Compound  Symmetry  Theory  Largest sphere-integrated spin magnetic moment (4f moments omitted) [μB]
TbCo3Ga2  P6/mmm  DFT (r2SCAN)  1.85